## Ca2MnPd3Sb4 [P-4m2]
r2SCAN with spin–orbit coupling results
magnetic anisotropy constant: -0.49 MJ/m³
magnetic anisotropy energy: -0.69 meV per magnetic atom
spin magnetisation: 0.20 T